Formula & Space group & Theory & Highest infrared-active longitudinal optical mode frequency [cm^-1] \\
\hline
Cu$_{3}$F$_{2}$O$_{2}$ & P2$_{1}$/c & r²SCAN and HSE06 & 671 \\
NdO$_{12}$P$_{4}$Rb & C2/c & r2SCAN & 1350 \\